## Sr6As2PI3 (space group C2/m)
r2SCAN+rVV10 results
mh at 2° to [100]: 3.1 m_0
hole effective mass along b: 3.1 m_0
m* of holes at 2° from the normal to (001): 4.3 m_0

## Ge2N2O (space group Cmc2_1, no. 36), uniaxial strain ε = -1% along [010]
r2SCAN results
εs: 7